Calculated properties

| Formula | Space group | Case | Method | Share of the lattice thermal conductivity that is tunnelling between modes at 300 K by the Boltzmann equation in a learned potential, with one element's mass changed [%] | Share of the heat-carrying phonons' scattering that is by four-phonon collisions at 300 K by the Boltzmann equation in a learned potential, with one element's mass changed [%] | Free path beyond which half of the heat is carried at 300 K by the Boltzmann equation in a learned potential, with one element's mass changed [nm] |
|---|---|---|---|---|---|---|
| SmThN2Br | P3m1 | temperature: 300, mass of: Br, mass: 35.5 | Boltzmann equation in PET-OMat, on a structure that the potential relaxed and DFT didn't, with Br's mass set to 35.5 | 1 | 10 | 32.7 |